DFT-r2SCAN gives Hf1 Ni4 Zn1 in F-43m, no. 216 a calculated Eg of 0.00 eV.